DFT results

- Sc2Fe in C2/m: DFT (r2SCAN) TN 653 K, magnetic ordering temperature in the mean-field approximation 1270 K, θCW 1060 K, magnon band width 477 meV
- ordered Mo0.5W0.5Ru3Ge4 in R3: MACE-MPA-0 (machine-learned potential) volume per atom 14.7 A^3/atom
- LuPt2Al in Fm-3m: PET-OMAD-S (machine-learned potential) (remark: doubtful: the cell is unstable against strain in DFT) C11 152.4 GPa, C12 149.5 GPa, C44 -42.11 GPa
- NaPb2IO6(100) slab in P21/c: r2SCAN+rVV10 surface electron affinity Eea calculated with a semilocal XC functional 1.54 eV, surface semi-local DFT ionization potential (IP) 5.07 eV
- Na4UO5 in I4/m: hybrid DFT (HSE06) calculated minimum direct band gap 4.16 eV, calculated Eg (with SOC) 3.74 eV, calculated direct gap Eg,dir with spin-orbit coupling included 3.86 eV
- RhV3S6 in P-1: hybrid DFT (HSE06) electronic part of the relative permittivity (εel) 14.6, real part of the refractive index 3.82, Δn 0.591, R (below Eg) 0.342, electronic contribution to the polarizability 32.7 Å³ per formula unit
- LaPdSbO6(10-12) slab in P-31c, top layer 2 O, then 2 O and PdSb, from the bulk band edges: hybrid DFT (HSE06) surface electron affinity χ 4.31 eV
- Au6Ag2Zn3 in C2/m, (100) surface, 13.9 Å film: HISS calculated energy gap 0.00 eV
- Cu (001)/C49-type TiSi2 (111) interface: r2SCAN+rVV10 metal–substrate distance 1.59 Å
- Ta6PtSb in Pm-3: DFT (r2SCAN) ΔEf -0.24 eV/atom
- La3ZnAlSe7 in P63: r2SCAN+rVV10 convex hull distance ΔE_hull 1 meV per atom, cohesive energy Ec 4.92 eV/atom, D_calc 5.67 g cm⁻³
- Sr2ZrF8 in C2/m: DFT (r2SCAN) convex hull distance ΔE_hull 66 meV per atom, cohesive energy Ec 5.61 eV/atom, D_calc 4.71 g cm⁻³
- LaNiO2 in P4/mmm, at 15 GPa: HSEsol mean density of states in a window of roughly ±0.2 eV centred on EF 0.081 states/eV per atom, near-EF spin polarization 72.19 %, maximum local spin moment 0.947 μB
- TiAl2(010) slab in Pmmn, 5.6 Å film: DFT (LDA) (remark: doubtful: it includes the strain energy of another functional's geometry) specific surface energy 1.75 J m-2
- SbAsS3 in Cmc21: rev-vdW-DF2 ΔEf -0.14 eV/atom
- SrPdGa3 in Cmcm: DFT (r2SCAN) Tc (μ* = 0.10) 0.13 K, Tc (μ* = 0.16) 0.00 K
- Y5SnTe5 in C2/m: r2SCAN+rVV10 Im ε_inter at ħω = 3 eV 8.6, Im ε_inter at ħω = 5 eV 8.2
- NpSb in P4/mmm: r2SCAN+rVV10 lowest plasmon energy 14.56 eV, solar-weighted absorptance of an optically thick sample 47 %, T_lum (film thickness 10 nm) 28 %, spectral width of the indefinite-permittivity range 0.00 eV
- NbFePd14 in P4/mmm: DFT (r2SCAN) PDOS(EF) of niobium 4d orbitals per eV per atom of Nb 0.75, PDOS(EF) of iron 3d orbitals per eV per atom of Fe 0.68, PDOS(EF) of palladium 4d orbitals per eV per atom of Pd 0.74
- La2PtZn7 in P-4m2: DFT (r2SCAN) worst-axis ρ0λ 25.5 ×10⁻¹⁶ Ω m²
- C15H14O2 in P-1: r2SCAN+rVV10 ΔEf -0.15 eV/atom
- YBiO2S in P3m1: PET-OMAD-S (machine-learned potential) volume per atom 17.1 A^3/atom
- ordered TlRbTe0.5Se0.5 in C2/c: DFT (PBEsol) hole effective mass (harmonic mean over directions) 0.825 m_e
- ZnRhF6 in R-3: r2SCAN shifted to the HSE06 gap refractive index n (λ → ∞) 1.80, electronic part of the relative permittivity (εel) 3.25, 589 nm refractive index 2.00, birefringence Δn at long wavelengths 0.069, Δn(589 nm) 0.228, E_onset (direct absorption, α = 1/μm) 2.24 eV
- Cs2HgPdF6 in I4/mmm: r2SCAN shifted to the HSE06 gap RI at 589 nm (polarization ⊥ c) 1.72, refractive index at 589 nm for light polarized along c 1.84
- InS in R-3m: SevenNet-0+D3(BJ) (machine-learned potential) lowest zone-centre optic mode frequency (negative when imaginary) 37.82 cm-1
- SrPb2O2I2 in C2/m, +3% biaxial strain in the (001) plane: DD-r2SCANH+SOC calculated energy gap 3.82 eV
- SrO2 in C2: DFT (r2SCAN) D_calc 4.31 g cm⁻³, cohesive energy Ec 4.35 eV/atom [experiment: SrO2 (tetragonal, I4/mmm): density = 4.7 g/cm³]
- ZrPdZn in P-62m: DFT (r2SCAN) average Bader volume of Zr 14.5 Å3, average Bader volume of Pd 21.6 Å3, average Bader volume of Zn 15.6 Å3
- RuSi in C2/m: DFT (r2SCAN) (remark: metallic, and in good metals electrons carry most of the heat) K/μ 2.16, speed of longitudinal sound waves 7.06 km s⁻¹, transverse wave speed cT 3.78 km s⁻¹, Debye-averaged speed of sound 4.22 km s⁻¹, Debye temperature TD 539 K, minimum lattice thermal conductivity κ_min 1.5 W/m·K
- KBa4Sb3O12 in Im-3m: r2SCAN+SOC valence-band split-off energy 0.018 eV, spin-splitting energy ΔE (VB) 0.00 meV, VB spin-splitting coefficient α 0.00 eV Å, SOC-induced conduction-band spin splitting 0.00 meV, spin-splitting strength α in the conduction band 0.00 eV Å
- YNi4Ag in F-43m: DFT (r2SCAN) plasma frequency ωp 3.05 eV, root-mean-square Fermi velocity 2.45 ×10⁵ m/s, ρ0 × λ 17.0 ×10⁻¹⁶ Ω m², spin polarization of the current 12 %